Task: estimate the r2SCAN+rVV10 result for the fcc gold(100)/trigonal lanthanum oxysulfide (0001) interface.
Answer: shortest nearest-neighbor distance across the interface 2.32 Å and interface dipole potential 1.39 eV

Q: What does r2SCAN+rVV10 give for the hexagonal Ti$_{2}$AlC(0001)/orthorhombic molybdenum trioxide (100) interface?
A: The shortest nearest-neighbor distance across the interface is 1.95 Å and the interface dipole potential is -1.69 eV.